{"formula": "Ca₂BiScO₆", "sg": "#14", "xc": "DFT (r2SCAN)", "Bi 6s orbital occupancy per atom": 0.9, "VBM-referenced center of mass of the occupied Bi 6s partial DOS [eV]": -8.15, "Bi 6p orbital occupancy per atom": 1.1, "VBM-referenced center of mass of the occupied Bi 6p partial DOS [eV]": -3.58, "Sc 3d orbital occupancy per atom": 1.2, "VBM-referenced center of mass of the occupied Sc 3d partial DOS [eV]": -2.03}
{"formula": "Y₈Ag₂In", "sg": "#12", "xc": "DFT (r2SCAN)", "In 5p orbital occupancy per atom": 2.6, "In 5p-band center vs. E_F (occupied states) [eV]": -1.81}
{"formula": "CoFeCrO₄", "sg": "#74", "xc": "r2SCAN+U", "Co 3d orbital occupancy per atom": 7.2, "VBM-referenced center of mass of the occupied Co 3d partial DOS [eV]": -2.70, "Fe 3d orbital occupancy per atom": 5.8, "VBM-referenced center of mass of the occupied Fe 3d partial DOS [eV]": -5.92, "Cr 3d orbital occupancy per atom": 4.1, "VBM-referenced center of mass of the occupied Cr 3d partial DOS [eV]": -2.51}
{"formula": "BaAg₂BiP", "sg": "#129", "xc": "r2SCAN+rVV10", "Bi 6p orbital occupancy per atom": 3.6, "Bi 6p-band center vs. E_F (occupied states) [eV]": -2.95, "P 3p orbital occupancy per atom": 4.5, "P 3p-band center vs. E_F (occupied states) [eV]": -2.60}
{"formula": "TiBi4", "sg": "Ibam", "xc": "r2SCAN+rVV10", "Ti 3d orbital occupancy per atom": 3.0, "Ti 3d-band center vs. E_F (occupied states) [eV]": -1.32, "Bi 6s orbital occupancy per atom": 1.9, "Bi 6s-band center vs. E_F (occupied states) [eV]": -10.89, "Bi 6p orbital occupancy per atom": 3.1, "Bi 6p-band center vs. E_F (occupied states) [eV]": -2.72}
{"formula": "MnAlGe", "sg": "#62", "xc": "DFT (r2SCAN)", "Ge 4p orbital occupancy per atom": 2.9, "Ge 4p-band center vs. E_F (occupied states) [eV]": -4.24}
{"formula": "Ti₅TaO₁₂", "sg": "#12", "xc": "r2SCAN+U", "Ti 3d orbital occupancy per atom": 1.9, "VBM-referenced center of mass of the occupied Ti 3d partial DOS [eV]": -5.74, "Ta 5d orbital occupancy per atom": 2.3, "VBM-referenced center of mass of the occupied Ta 5d partial DOS [eV]": -6.65, "O 2p orbital occupancy per atom": 4.9, "VBM-referenced center of mass of the occupied O 2p partial DOS [eV]": -5.20}
{"formula": "BaCaNi₃Ge₂", "sg": "#51", "xc": "DFT (r2SCAN)", "Ge 4p orbital occupancy per atom": 3.6, "Ge 4p-band center vs. E_F (occupied states) [eV]": -2.88}
{"formula": "maleevite (BaSi₂B₂O₈)", "xc": "DFT (r2SCAN)", "Ba 5p orbital occupancy per atom": 5.9, "VBM-referenced center of mass of the occupied Ba 5p partial DOS [eV]": -10.03, "Si 3p orbital occupancy per atom": 0.9, "VBM-referenced center of mass of the occupied Si 3p partial DOS [eV]": -4.82, "B 2p orbital occupancy per atom": 1.1, "VBM-referenced center of mass of the occupied B 2p partial DOS [eV]": -5.55}
{"formula": "C₁₆H₁₈O₂", "sg": "#14", "xc": "r2SCAN+rVV10", "C 2p orbital occupancy per atom": 2.9, "VBM-referenced center of mass of the occupied C 2p partial DOS [eV]": -4.91, "H 1s orbital occupancy per atom": 0.7, "VBM-referenced center of mass of the occupied H 1s partial DOS [eV]": -5.50, "O 2p orbital occupancy per atom": 4.2, "VBM-referenced center of mass of the occupied O 2p partial DOS [eV]": -4.66}
{"formula": "Zr₁₀Al₆O", "sg": "#162", "xc": "DFT (r2SCAN)", "Zr 4d orbital occupancy per atom": 3.0, "Zr 4d-band center vs. E_F (occupied states) [eV]": -1.45, "Al 3p orbital occupancy per atom": 2.3, "Al 3p-band center vs. E_F (occupied states) [eV]": -1.79, "O 2p orbital occupancy per atom": 4.9, "O 2p-band center vs. E_F (occupied states) [eV]": -6.33}
{"formula": "TiCoPd", "sg": "#12", "xc": "DFT (r2SCAN)", "Ti 3d orbital occupancy per atom": 2.9, "Ti 3d-band center vs. E_F (occupied states) [eV]": -2.20, "Co 3d orbital occupancy per atom": 7.7, "Co 3d-band center vs. E_F (occupied states) [eV]": -2.49, "Pd 4d orbital occupancy per atom": 9.3, "Pd 4d-band center vs. E_F (occupied states) [eV]": -3.55}
{"formula": "Sc4Rh3Ge", "sg": "Pmmm", "xc": "DFT (r2SCAN)", "Ge 4p orbital occupancy per atom": 3.2, "Ge 4p-band center vs. E_F (occupied states) [eV]": -3.24}
{"formula": "Pb2OClF", "sg": "Cmme", "xc": "DFT (r2SCAN)", "Cl 3p orbital occupancy per atom": 5.5, "VBM-referenced center of mass of the occupied Cl 3p partial DOS [eV]": -1.59, "F 2p orbital occupancy per atom": 5.6, "VBM-referenced center of mass of the occupied F 2p partial DOS [eV]": -3.66}
{"formula": "Ba₃Sc₂F₁₂", "sg": "#127", "xc": "DFT (r2SCAN)", "Ba 5p orbital occupancy per atom": 5.9, "VBM-referenced center of mass of the occupied Ba 5p partial DOS [eV]": -8.52, "Sc 3d orbital occupancy per atom": 1.0, "VBM-referenced center of mass of the occupied Sc 3d partial DOS [eV]": -2.30, "F 2p orbital occupancy per atom": 5.7, "VBM-referenced center of mass of the occupied F 2p partial DOS [eV]": -1.53}
{"formula": "C₁₃H₁₁FeN₂O₉", "sg": "#2", "xc": "r2SCAN+rVV10", "N 2p orbital occupancy per atom": 3.1, "VBM-referenced center of mass of the occupied N 2p partial DOS [eV]": -5.78, "H 1s orbital occupancy per atom": 0.6, "VBM-referenced center of mass of the occupied H 1s partial DOS [eV]": -6.21, "Fe 3d orbital occupancy per atom": 5.8, "VBM-referenced center of mass of the occupied Fe 3d partial DOS [eV]": -3.94}
{"formula": "La₅MgIn₆", "sg": "#71", "xc": "DFT (r2SCAN)", "La 5d orbital occupancy per atom": 2.2, "La 5d-band center vs. E_F (occupied states) [eV]": -1.81, "La 4f orbital occupancy per atom": 0.1, "La 4f-band center vs. E_F (occupied states) [eV]": -1.00, "In 5s orbital occupancy per atom": 1.2, "In 5s-band center vs. E_F (occupied states) [eV]": -5.40}
{"formula": "Ba₂CuAu₃Ge₄", "sg": "#115", "xc": "DFT (r2SCAN)", "Ge 4s orbital occupancy per atom": 1.7, "Ge 4s-band center vs. E_F (occupied states) [eV]": -8.27, "Ge 4p orbital occupancy per atom": 3.2, "Ge 4p-band center vs. E_F (occupied states) [eV]": -2.86}
{"formula": "YbNiSi₂", "sg": "#63", "xc": "DFT (r2SCAN)", "Si 3p orbital occupancy per atom": 2.9, "Si 3p-band center vs. E_F (occupied states) [eV]": -3.67}
{"formula": "MnAu5Sb", "sg": "P4/mmm", "xc": "DFT (r2SCAN)", "Sb 5p orbital occupancy per atom": 3.5, "Sb 5p-band center vs. E_F (occupied states) [eV]": -3.70}
{"formula": "LaCo3Cr4O12", "sg": "Im-3", "xc": "r2SCAN+U", "La 5d orbital occupancy per atom": 1.2, "VBM-referenced center of mass of the occupied La 5d partial DOS [eV]": -3.98, "La 4f orbital occupancy per atom": 0.2, "VBM-referenced center of mass of the occupied La 4f partial DOS [eV]": -2.74, "Co 3d orbital occupancy per atom": 7.1, "VBM-referenced center of mass of the occupied Co 3d partial DOS [eV]": -3.56}
{"formula": "szaibelyite (Mg₂[B₂O₄(OH)](OH))", "xc": "DFT (r2SCAN)", "H 1s orbital occupancy per atom": 0.3, "VBM-referenced center of mass of the occupied H 1s partial DOS [eV]": -5.65, "B 2p orbital occupancy per atom": 1.1, "VBM-referenced center of mass of the occupied B 2p partial DOS [eV]": -4.45, "O 2p orbital occupancy per atom": 5.1, "VBM-referenced center of mass of the occupied O 2p partial DOS [eV]": -2.54}
{"formula": "CaLa₂Y₂", "sg": "#127", "xc": "DFT (r2SCAN)", "La 5d orbital occupancy per atom": 2.7, "La 5d-band center vs. E_F (occupied states) [eV]": -0.79, "La 4f orbital occupancy per atom": 0.1, "La 4f-band center vs. E_F (occupied states) [eV]": -0.49, "Y 4d orbital occupancy per atom": 2.0, "Y 4d-band center vs. E_F (occupied states) [eV]": -0.73}
{"formula": "hexagonal close-packed La", "xc": "DFT (r2SCAN)", "La 5d orbital occupancy per atom": 2.2, "La 5d-band center vs. E_F (occupied states) [eV]": -0.89, "La 4f orbital occupancy per atom": 0.1, "La 4f-band center vs. E_F (occupied states) [eV]": -0.60}